Simulation summary

When Zr<sub>2</sub>PtS<sub>4</sub>Se<sub>2</sub> in P3m1, #156 is calculated with rVV10, the E<sub>f</sub> is -1.2 eV/atom.

We ran SCAN on CdIrSn<sub>2</sub> in Cmcm, #63 (remark: doubtful: it includes the strain energy of another functional's geometry) and found that its E<sub>f</sub> is -0.2 eV/atom.

We ran GGA-PBEsol on PtPd<sub>2</sub>Al in Fmmm, #69 and found that its E<sub>f</sub> is -0.7 eV/atom.

When Ba<sub>2</sub>Ga<sub>2</sub>Al in C2/m, #12 is calculated with r²SCAN, the E<sub>f</sub> is -0.4 eV/atom.

When Pb<sub>2</sub>InTe<sub>2</sub>Br in Cmcm, #63 is calculated with r2SCAN+rVV10, the E<sub>f</sub> is -0.5 eV/atom.

We ran r2SCAN+rVV10 on FeNbS<sub>3</sub> in P2<sub>1</sub>/m, #11 and found that its E<sub>f</sub> is -0.9 eV/atom.

We ran r²SCAN on CaAlPO in Pmc2<sub>1</sub>, #26 and found that its E<sub>f</sub> is -2.1 eV/atom.

We ran r²SCAN on Mg<sub>9</sub>Ge<sub>5</sub> in R-3, #148 and found that its E<sub>f</sub> is -0.3 eV/atom.